Calculated properties

Task: estimate the r²SCAN result for In4AlAs2NSb2 [Cm, monoclinic] (remark: doubtful: the cell and its end members may not have kept one structure).
Answer: energy relative to the composition-weighted average of In4AlAs3Sb2 and In4AlN3Sb2 in their Cm forms 86.70 meV/atom